Calculated properties

Compound  Symmetry  Case  Method  Specific surface energy [J m-2]
YCu2Si2(103) slab  #139  Cu termination above Si  r2SCAN  1.42